Compound; Space group; System; Functional; Largest on-site spin moment [Bohr magnetons]; Energy relative to the unstrained structure [meV per atom]; Average in-plane stress (tensile positive) [GPa]
PbSc2RuO6; R3; +2% biaxial strain in the (0001) plane, other dimensions held; r2SCAN+rVV10; 1.294; 11.56; 7.150